| formula | space group | theory | result |
|---|---|---|---|
| Y2In2AlN5 | R-3m | MACE-MPA-0+D3(BJ) (machine-learned potential) | unit-cell volume (hexagonal axes) 373.9 Å³; number of atoms in the cell 30 |
| Cd6Zn4Se2TeS7 | Pm | Stillinger-Weber (force field) | unit-cell volume (20 atoms) 479.8 Å³; volume per atom 23.99 Å³ |
| Ba2GaTaO6 | Fm-3m | MACE-MPA-0+D3(BJ) (machine-learned potential) | unit-cell volume (Z = 4) 532.0 Å³ |
| SbSBr | Pnma | PBE+D3(BJ) | unit-cell volume (12 atoms) 312.7 Å³ |